DFT results

r2SCAN+rVV10 gives AlSbI6 [C2/m] a net magnetic moment per formula unit of 0.00 μB.
r²SCAN predicts that Mg<sub>3</sub>NbNi<sub>8</sub>Ga<sub>3</sub>Ge [#221] has a net magnetic moment per formula unit of 0.00 μB.
GGA-PBEsol gives FeMnNi [#107] (remark: not the ground state) a net magnetic moment per formula unit of 3.62 μB.
r²SCAN predicts that CrRuAl<sub>3</sub> [#129] has a net magnetic moment per formula unit of 0.00 μB.
r2SCAN0 gives molybdenum sesquisulfide [#11] a net magnetic moment per formula unit of 0.83 μB.
r²SCAN gives NaMn<sub>2</sub>O<sub>4</sub> [#15] a net magnetic moment per formula unit of 0.00 μB.
r²SCAN predicts that OsPdP<sub>6</sub> [#12] has a net magnetic moment per formula unit of 0.00 μB.
r2SCAN+rVV10 gives KTl2ZnCl5 [P21] a net magnetic moment per formula unit of 0.00 μB.